Simulation summary

Formula  Symmetry  Method  Result
ZnBeTe2  Pmn21  r2SCAN+rVV10  magnitude of the Be quadrupole coupling constant 0.044 MHz; highest NQR transition frequency for Be 0.022 MHz
RbAgZrBr6  P-31c  r2SCAN+rVV10  magnitude of the Br quadrupole coupling constant 94.1 MHz; highest NQR transition frequency for Br 48.8 MHz
Ti3Ni2RhGa3  No. 189  r²SCAN  magnitude of the Ni quadrupole coupling constant 15.2 MHz; highest NQR transition frequency for Ni 7.62 MHz; EFG V_zz (Rh) 9.31 ×10²¹ V/m²; η_Q(Rh) 0.00; EFG V_zz (Ga) 6.99 ×10²¹ V/m²; η_Q(Ga) 0.21
LiPdPtGa  I-4m2  r²SCAN  magnitude of the Pd quadrupole coupling constant 76.0 MHz; highest NQR transition frequency for Pd 22.8 MHz; EFG V_zz (Ga) -1.96 ×10²¹ V/m²; η_Q(Ga) 0.00; magnitude of the Ga quadrupole coupling constant 8.09 MHz; highest NQR transition frequency for Ga 4.05 MHz